First-principles data

Crystal, Space group, Functional, Result
RhHf2Ge2, "C2/m, No. 12", DFT (r2SCAN), unit-cell volume (20 atoms) 345.0 Å³
PbCl2-type thorium disulfide, "Pnma, No. 62", vdW-DF-cx, unit-cell volume (12 atoms) 262.7 Å³
Al2Ag9Ba3, "Immm, No. 71", DFT (r2SCAN), unit-cell volume (28 atoms) 700.3 Å³
NiCo2Si6, "Immm, No. 71", SevenNet-l3i5 (machine-learned potential), unit-cell volume (18 atoms) 232.0 Å³
WVS3Se, "P3m1, No. 156", rVV10, unit-cell volume (12 atoms) 226.9 Å³; volume per atom 18.90 Å³
MoCaB4, "P6/mmm, No. 191", DFT (PBEsol), unit-cell volume 59.10 Å³; number of atoms in the cell 6
LaScCu2Ni2, P-3m1, DFT (PBEsol), unit-cell volume 101.2 Å³; number of formula units Z 1
InAgCaSr, "F-43m, No. 216", DFT (r2SCAN), unit-cell volume 469.0 Å³; number of formula units Z 4
WRbF7, "R3m, No. 160", DFT (PBE), "unit-cell volume (hexagonal axes, Z = 3) 832.4 Å³; volume per atom 30.83 Å³"
KAl8SnBi2Sb7, R3m, DFT (r2SCAN), unit-cell volume (hexagonal axes) 1784 Å³; number of formula units Z 3
Fe3Mn6Si3O16, "C2, No. 5", DFT (r2SCAN), unit-cell volume 583.5 Å³; number of formula units Z 2
GeSi6C, "P3m1, No. 156", DFT (PBEsol), unit-cell volume (8 atoms) 141.7 Å³; volume per atom 17.72 Å³